[PET-OMat-S (machine-learned potential)] MnTaB₄ (No. 47): cell volume V (Z = 1) = 51.63 Å³, volume per atom = 8.605 Å³